Calculated properties

We ran HSE06 on a Ga–In defect pair (GaSn–InSn) in rutile SnO$_{2}$ (space group P4$_{2}$/mnm) (remark: shallow levels aren't counted) and found that its most negative thermodynamically stable charge state is -2 e.